r2SCAN gives AuPt3Ba2Ge4 in #115 a unit cell volume (Z = 1) of 212.6 Å³.

r2SCAN+SOC gives V2MoN in #12 a volume of the conventional unit cell of 94.31 Å³ and a number of atoms in the cell of 8.

revPBE+D3 gives CaI2 in #164 a conventional cell volume of 115.8 Å³ and a number of formula units Z of 1.

optB86b-vdW gives AlPS4 in I-4 a volume of the unit cell of 264.6 Å³ and a number of formula units Z of 2.

r2SCAN+rVV10 predicts that CaK2SiTe4 in #121 has a unit cell volume of 540.6 Å³ and a number of atoms in the cell of 16.

PBEsol predicts that Ti5CN4 in #87 has a unit cell volume (20 atoms) of 188.1 Å³ and a volume per atom of 9.406 Å³.

PBE gives HfGeO4 in Cmmm a cell volume V of 136.3 Å³, a number of formula units Z of 2 and a volume per atom of 11.36 Å³.

PBE predicts that AlLaO3 in #12 has a cell volume (Z = 4) of 277.0 Å³.

PBEsol predicts that AlIn3N2As2 in #8 has a cell volume V of 310.8 Å³ and a number of atoms in the cell of 16.

r2SCAN+U gives SmCu3Fe4O12 in Im-3 a conventional cell volume of 403.2 Å³ and a number of atoms in the cell of 40.

HSE06 gives AgBr3 in #166 a conventional cell volume (hexagonal axes, Z = 3) of 392.5 Å³.

r2SCAN predicts that SrBaF2 in #12 has a unit cell volume of 227.1 Å³, a number of formula units Z of 2 and a volume per atom of 28.39 Å³.

r2SCAN+rVV10 gives Y4O4NF in #164 a volume of the unit cell of 140.0 Å³ and a number of formula units Z of 1.

PBEsol gives WMgO4 in #63 a unit cell volume (24 atoms) of 318.4 Å³.

SevenNet-0 (machine-learned potential) gives VPdAu in I4mm a cell volume V (Z = 2) of 93.89 Å³.

PBEsol gives Sc2GaBP4 in #6 a cell volume of 132.7 Å³, a number of formula units Z of 1 and a volume per atom of 16.59 Å³.

r2SCAN+rVV10 predicts that NbCsS3 in #36 has a conventional cell volume (20 atoms) of 565.0 Å³ and a volume per atom of 28.25 Å³.

PBEsol gives PbSi5 in #156 a unit-cell volume (6 atoms) of 136.3 Å³ and a volume per atom of 22.71 Å³.

PET-OMAD-S (machine-learned potential) predicts that Pb2Li2S3 in #12 has a conventional cell volume (14 atoms) of 313.0 Å³ and a volume per atom of 22.36 Å³.

r2SCAN predicts that Ir3NbY2 in #194 has a unit cell volume of 224.8 Å³, a number of formula units Z of 2 and a volume per atom of 18.73 Å³.

r2SCAN+rVV10 gives CuLuYb2Se4 in #36 a cell volume (32 atoms) of 727.4 Å³.

r2SCAN gives Cu2HoGdO2Se2 in #99 a unit cell volume (Z = 1) of 131.2 Å³.

BLYP gives Al2B2P3As in #156 a volume of the conventional unit cell of 139.4 Å³ and a number of atoms in the cell of 8.

PBEsol gives HfSnS2Se2 in #5 a volume of the conventional unit cell of 325.6 Å³ and a number of formula units Z of 2.

SevenNet-l3i5+D3(BJ) (machine-learned potential) gives In2Al2P3Sb in Cm a unit cell volume of 395.2 Å³ and a number of formula units Z of 2.

r2SCAN predicts that HfScLaCaO6 in #7 has a unit-cell volume (20 atoms) of 261.6 Å³.

PBE gives TiZrN2 in #166 a unit-cell volume (hexagonal axes) of 131.5 Å³ and a number of formula units Z of 3.

r2SCAN predicts that Al2S2Se in #109 has a cell volume V of 491.3 Å³, a number of atoms in the cell of 20 and a volume per atom of 24.57 Å³.

PBE predicts that PdTiSi2 in #31 has a conventional cell volume (8 atoms) of 116.7 Å³ and a volume per atom of 14.59 Å³.

r2SCAN+D3(BJ) predicts that GaSF in #58 has a unit cell volume (12 atoms) of 207.9 Å³ and a volume per atom of 17.32 Å³.

r2SCAN+rVV10 predicts that vacancy-ordered double perovskite Rb2TeCl6 in Fm-3m has a volume of the conventional unit cell (Z = 4) of 1045 Å³.

r2SCAN gives TiW in P3m1 a conventional cell volume of 100.1 Å³, a number of atoms in the cell of 6 and a volume per atom of 16.69 Å³.